Computed values

| Formula | Symmetry | Theory | Remark | Result |
|---|---|---|---|---|
| Al2CaO6Si | Cc | r²SCAN | - | unit-cell volume (40 atoms) 421.2 Å³; volume per atom 10.53 Å³ |
| NV | P63/mmc | GFN1-xTB (tight binding) | - | unit-cell volume 30.98 Å³; number of atoms in the cell 4 |
| AsAu3H3La3P2 | R3 | r²SCAN | - | unit-cell volume (hexagonal axes) 652.6 Å³; number of formula units Z 3 |
| Li2PtAg2 | R-3m | rev-vdW-DF2 | - | unit-cell volume (hexagonal axes) 228.9 Å³; number of formula units Z 3 |
| SiWZr | Pnma | r²SCAN | - | unit-cell volume 202.1 Å³; number of formula units Z 4 |
| Ir2MnRu | P4/mmm | r²SCAN | - | unit-cell volume (Z = 1) 55.04 Å³; volume per atom 13.76 Å³ |
| C2K2MgO6 | R-3m | HSE06 | - | unit-cell volume (hexagonal axes) 405.2 Å³; number of formula units Z 3 |
| Lu2SbTe | R3m | vdW-DF-cx | - | unit-cell volume (hexagonal axes, 12 atoms) 327.6 Å³ |
| AgAl | Pnma | r2SCAN-L | - | unit-cell volume 138.4 Å³; number of formula units Z 4 |
| Hg2AlTaO6 | R-3 | r2SCAN+rVV10 | - | unit-cell volume (hexagonal axes, Z = 3) 335.7 Å³ |
| Au2CuInSn | P3m1 | GGA-PBE | - | unit-cell volume (5 atoms) 103.5 Å³; volume per atom 20.69 Å³ |
| ZnHgSSe | P3m1 | GGA-PBEsol | - | unit-cell volume (4 atoms) 95.49 Å³ |
| ordered InP0.5As0.5 | P4/mmm | vdW-DF3-opt2 | - | unit-cell volume 88.56 Å³; number of atoms in the cell 4 |
| HfSiGe2 | P3m1 | PET-OMAD-S (machine-learned potential) | doubtful: it relaxed to a cell whose proportions differ from the given one's by over 8% | unit-cell volume (Z = 1) 94.88 Å³; volume per atom 23.72 Å³ |
| CoNiSi2 | Pmm2 | PET-OMat-S (machine-learned potential) | - | unit-cell volume (Z = 1) 45.66 Å³ |
| B2Ga2N3P | P3m1 | PET-OMat-S (machine-learned potential) | - | unit-cell volume (8 atoms) 83.19 Å³ |